First-principles data

## SrCo3P2 [C2/m]
DFT-r2SCAN results
ΔE_hull: 100 meV/atom
crystal binding energy relative to isolated atoms: 4.40 eV atom⁻¹
N(EF): 0.36 per eV per atom
unenhanced Sommerfeld coefficient γ: 5.04 mJ/(mol K²)
density ρ: 6.02 g/cm3

## ScTi3Fe8 [R3m]
DFT-r2SCAN results
ΔE_hull: 1 meV/atom
crystal binding energy relative to isolated atoms: 4.83 eV atom⁻¹
N(EF): 0.54 per eV per atom
unenhanced Sommerfeld coefficient γ: 15.2 mJ/(mol K²)
density ρ: 6.45 g/cm3